We ran r2SCAN+rVV10 on La5InSe8 [I-4] and found that its ΔE(VB1–VB2) is 1.25 eV.
When triclinic Ca₂(BO₃)(OH)·H₂O [No. 1] is calculated with DFT-r2SCAN, the ΔE(VB1–VB2) is 0.64 eV.
When tetragonal CsNaCdSe₂ [No. 119] is calculated with r2SCAN+rVV10, the ΔE(VB1–VB2) is 0.09 eV.
We ran r2SCAN+rVV10 on C16H19BrN2O [P-1] and found that its ΔE(VB1–VB2) is 0.00 eV.
When trigonal SrMgCdCl₆ [No. 163] is calculated with r2SCAN+rVV10, the ΔE(VB1–VB2) is 0.00 eV.
We ran r2SCAN+rVV10 on monoclinic K₂CaThS₄ [No. 10] and found that its ΔE(VB1–VB2) is 0.00 eV.
When KMgScCl6 [P-31c] is calculated with r2SCAN+rVV10, the ΔE(VB1–VB2) is 0.00 eV.
When Rb2Ag2ThSe4 [C2/m] is calculated with r2SCAN+rVV10, the ΔE(VB1–VB2) is 0.44 eV.